Simulation summary

Fe₃Al₂B₂ [Cmmm]
functional: DFT (PBEsol)
unit cell volume (Z = 2): 134.1 Å³
volume per atom: 9.582 Å³

CsKBe₂O₃ [C2/m]
functional: r2SCAN+rVV10
unit cell volume (Z = 8): 938.0 Å³

SrScO(BO₃) [Pnma]
functional: r2SCAN meta-GGA
unit-cell volume: 350.6 Å³
number of formula units Z: 4
volume per atom: 12.52 Å³

PdSeO3 [P21/m]
functional: DFT-LDA
conventional cell volume: 140.5 Å³
number of atoms in the cell: 10
volume per atom: 14.05 Å³